Calculated properties

Crystal; Symmetry; Method; Result
NiCoF6; P2/c; r²SCAN+U; total spin moment 0.00 μB/formula unit
NaLiAuSb; Pmmn, no. 59; r²SCAN+rVV10; magnetic moment per formula unit 0.00 μB
MgThO3; Pnma; DFT-PBE; net moment 0.00 μB per formula unit
Zr4CN3; P6_3/mmc, no. 194; DFT-r2SCAN; net magnetic moment per formula unit 0.00 μB
LiHgO; C2/m, no. 12; rev-vdW-DF2; total magnetic moment 0.00 μB/formula unit
CaBi2SiO6; Cc, no. 9; DFT-r2SCAN; total magnetic moment 0.00 μB/formula unit
Co2GeS4; I-42m, no. 121; DFT-PBEsol; total magnetic moment 0.00 μB per formula unit
zircon-type CeSiO4; -; DFT-PBE; total magnetic moment per formula unit 0.00 μB
CoFe; Pm-3m, no. 221; revPBE; total spin moment per formula unit 4.32 μB
LuY2Co; Pnma, no. 62; DFT-PBEsol; magnetic moment per formula unit 0.00 μB
AcGaN; R-3m, no. 166; DFT-r2SCAN; net moment 0.00 μB per formula unit
NaIn2MoF8; C2/m, no. 12; r²SCAN+U; magnetic moment 3.0 μB/formula unit